Calculated properties

crystal, method, conduction band offset Ec(film) − Ec(substrate) [eV]
I4/mmm Sr2ZnN2(001) on Pm-3m Sr3BiN(100), r2SCAN+rVV10 with HSE06 band edges, 0.577
Fm-3m PbSe(110) on P-4m2 Ga2AsP(112) [zincblende (110)], r2SCAN+rVV10 with HSE06 band edges, -1.27